Simulation summary

crystal	space group	case	functional	remark	result
TaW2Si6	I4/mmm, tetragonal	gap: HSE06, wavelength: 365, period: 100, width: 30, height: 150	an index that was given by hand	with an index that was given by hand	ER of the wire-grid polarizer (WGP) at 365 nm 55.5 dB; WGP transmittance at 365 nm 58 %; optical constant n of the film at a wavelength of 365 nm 4.05; k_film(365 nm) 2.31
LaAu3Si2	P6/mmm, hexagonal	-	Meep, on r2SCAN	-	ER of the wire-grid polarizer (WGP) at 365 nm 26.4 dB; WGP transmittance at 365 nm 65 %